Crystal & Space group & Method & Coefficient of phonon-mediated optical absorption at photon energies slightly above the gap [per cm] & Phonon-assisted α(ħω = E_g + 0.2 eV, T = 10 K) [per cm] \\
\hline
In₂SiCl₆ & Fm3̄m, #225 & perturbation theory for phonon-assisted absorption (PBEsol, moved to HSE06's band edges) & 73.9 & 20.9 \\